| Compound | Space group | Method | Net magnetic moment [μB per formula unit] |
|---|---|---|---|
| CsCl-type CoSi | Pm-3m | r²SCAN | 0.93 |
| Cr2O3(AsO4) | P-1 | r2SCAN+U | 0.00 |
| ZrGeO4 | I41/amd | PBEsol | 0.00 |
| KNaTa2S4 | P-3m1 | r²SCAN | 0.00 |